Computed values

crystal	space group	theory	d(log moment)/d(log volume)	bulk modulus (K) [GPa]
cubic SrBa7	Fm-3m	DFT (r2SCAN)	0.54	8.4